Computed values

YFe4Si2 (P42/mnm), (100) surface, 3.5 Å film / HISS (remark: doubtful) / work function φ: 4.4 eV